Computed values

Boltzmann equation in PET-MAD, on a structure that the potential relaxed and DFT didn't run on K2Sr6Cd7Ge39 (R3), temperature: 300 finished: mean width of the phonons, as a share of their frequency, at 300 K by the Boltzmann equation in a learned potential = 20.10 %